Computed values

Within DFT-HSE06, orthorhombic Al3As2Sb (Immm, no. 71) is found to have a conventional cell volume of 237.7 Å³ and a number of formula units Z of 2.
cubic Na6OTe2 (Fm-3m, no. 225) was studied in MACE-MPA-0 (machine-learned potential), where its unit cell volume (Z = 4) equals 904.7 Å³.
HfCo6Ge6 (P6/mmm) was studied in DFT (LDA), where its unit cell volume (Z = 1) equals 162.2 Å³.
NbMo2 (Cmcm) was studied in OFR2, where its unit cell volume (Z = 4) equals 193.4 Å³ and its volume per atom equals 16.11 Å³.
orthorhombic Al2As3In2Sb (Pmm2, no. 25) was studied in DFT-PBEsol, where its unit cell volume equals 214.7 Å³, its number of formula units Z equals 1 and its volume per atom equals 26.83 Å³.
orthorhombic BeCs2Te2 (Ibam, no. 72) was studied in r²SCAN+rVV10, where its cell volume V equals 782.6 Å³ and its number of formula units Z equals 4.
Within rVV10, Ge2AsPSe2 (P-1) is found to have a cell volume (12 atoms) of 302.5 Å³ and a volume per atom of 25.20 Å³.
monoclinic Ba2O10Pb2Ti3 (C2, no. 5) was studied in r²SCAN+rVV10, where its unit cell volume equals 457.3 Å³, its number of formula units Z equals 2 and its volume per atom equals 13.45 Å³.
Within DFT-r2SCAN, orthorhombic Au3Ba4Ga (Pmm2, no. 25) is found to have a cell volume V (8 atoms) of 273.5 Å³ and a volume per atom of 34.19 Å³.
Within DFT-r2SCAN, InGaLu2O6 (C2/m) is found to have a unit cell volume (20 atoms) of 226.6 Å³.
Within DFT (LDA), VSnS4 (P-3m1) is found to have a volume of the unit cell (6 atoms) of 112.5 Å³.
Within PET-OMat-S (machine-learned potential), orthorhombic AuPdSn8 (C222, no. 21) is found to have a unit cell volume (Z = 2) of 514.1 Å³.
Within DFT-HSE06, marcasite-type As2Os is found to have a unit-cell volume of 100.7 Å³ and a number of formula units Z of 2.
Within DFT-r2SCAN, monoclinic CeK3O9Pu2 (Cm, no. 8) is found to have a volume of the unit cell (Z = 2) of 479.4 Å³ and a volume per atom of 15.98 Å³.
Within DFT-PBEsol, hcp Hf is found to have a unit cell volume (2 atoms) of 43.21 Å³.
Ag5In (P-6m2) was studied in DFT-PBEsol, where its unit-cell volume (6 atoms) equals 106.0 Å³.
Within DFT-r2SCAN, β-Ag2MoO4 is found to have a unit cell volume (56 atoms) of 803.6 Å³.
NaCl-type ITl was studied in DFT-PBEsol, where its unit cell volume equals 324.4 Å³ and its number of formula units Z equals 4.
tetragonal O4TaY (I4_1/amd, no. 141) was studied in DFT-PBEsol, where its unit cell volume (Z = 4) equals 347.1 Å³.
ZnTe (P6222) was studied in DFT-r2SCAN, where its cell volume V (Z = 3) equals 155.8 Å³ and its volume per atom equals 25.97 Å³.
Within r²SCAN+rVV10, orthorhombic As4GeSr3 (Pnma, no. 62) is found to have a unit cell volume of 869.4 Å³ and a number of atoms in the cell of 32.
tetragonal CoMn8 (I4/mmm, no. 139) was studied in DFT-PBEsol (remark: not the ground state; doubtful), where its unit cell volume (18 atoms) equals 185.2 Å³.
tetragonal InSr4Zn (P4/mmm, no. 123) was studied in DFT-HSE06, where its unit cell volume equals 240.3 Å³ and its number of atoms in the cell equals 6.
orthorhombic Hf3NbPd8 (Immm, no. 71) was studied in DFT-HSE06, where its unit cell volume equals 398.5 Å³, its number of formula units Z equals 2 and its volume per atom equals 16.60 Å³.
Within MACE-MPA-0 (machine-learned potential), orthorhombic HfO4Si (Cmmm, no. 65) is found to have a unit cell volume of 122.3 Å³ and a number of atoms in the cell of 12.
rhombohedral CaNi3O8Ru (R-3m, no. 166) was studied in DFT-PBEsol (remark: doubtful), where its unit cell volume (hexagonal axes, Z = 3) equals 468.4 Å³.
Within r²SCAN+D4, triclinic Ag2AlGaTe6Zn2 (P1, no. 1) is found to have a unit cell volume of 355.5 Å³ and a number of formula units Z of 1.
WNi6Pt2 (P-1) was studied in DFT-r2SCAN, where its conventional cell volume equals 218.9 Å³ and its number of atoms in the cell equals 18.
Within r²SCAN+D3(BJ)-ATM, orthorhombic BrFOSn2 (Cmme, no. 67) is found to have a unit cell volume of 402.9 Å³, a number of formula units Z of 4 and a volume per atom of 20.14 Å³.
Within PET-OMat-S (machine-learned potential), hexagonal CdTe (P6_3/mmc, no. 194) is found to have a volume of the conventional unit cell of 117.1 Å³, a number of atoms in the cell of 4 and a volume per atom of 29.28 Å³.
monoclinic Al3Co2 (C2/m, no. 12) was studied in EAM (force field), where its cell volume equals 143.4 Å³ and its number of formula units Z equals 2.
orthorhombic Cu2F6Fe (Pnnn, no. 48) was studied in r²SCAN+U, where its conventional cell volume equals 452.9 Å³ and its number of formula units Z equals 4.